At the r2SCAN meta-GGA level, HfPt5P (#123) shows a mean interband ε2 from 800 to 2500 nm of 27.
According to r2SCAN meta-GGA, Ta4GaC2P (P-6m2) has a mean interband ε2 from 800 to 2500 nm of 36.
According to r2SCAN meta-GGA, Ag2Au3 (#139) has a mean interband ε2 from 800 to 2500 nm of 14.
At the r2SCAN meta-GGA level, Sc6PTe3S2 (#12) shows a mean interband ε2 from 800 to 2500 nm of 16.
According to r2SCAN meta-GGA, Sc3Ni2Ge3 (#63) has a mean interband ε2 from 800 to 2500 nm of 31.
At the r2SCAN meta-GGA level, MgPdAu6 (Fmmm) shows a mean interband ε2 from 800 to 2500 nm of 21.
At the r2SCAN meta-GGA level, Y3Zn2Ge4 (#12) shows a mean interband ε2 from 800 to 2500 nm of 33.
According to r2SCAN meta-GGA, TiW6Cr (#123) has a mean interband ε2 from 800 to 2500 nm of 40.
According to r2SCAN+rVV10, RbCuScSe3 (Cmcm) has a mean interband ε2 from 800 to 2500 nm of 5.8.
According to r2SCAN meta-GGA, La3Cu4Sn2Ge2 (#71) has a mean interband ε2 from 800 to 2500 nm of 19.
At the r2SCAN meta-GGA level, La3Zn2Ga4 (#12) shows a mean interband ε2 from 800 to 2500 nm of 30.
According to r2SCAN meta-GGA, Zr2Ir3Si5 (#72) has a mean interband ε2 from 800 to 2500 nm of 20.
According to r2SCAN meta-GGA, Sc4PtAg2In (#166) has a mean interband ε2 from 800 to 2500 nm of 26.
According to r2SCAN+rVV10, TaTeS (P21/m) has a mean interband ε2 from 800 to 2500 nm of 19.
According to r2SCAN meta-GGA, VNi6Sn (#123) has a mean interband ε2 from 800 to 2500 nm of 63.
At the r2SCAN meta-GGA level, Nb2VAuN (#123) shows a mean interband ε2 from 800 to 2500 nm of 29.